1. Pd12CuB4 in Im-3, cubic: DFT-r2SCAN conventional cell volume (34 atoms) 463.8 Å³, volume per atom 13.64 Å³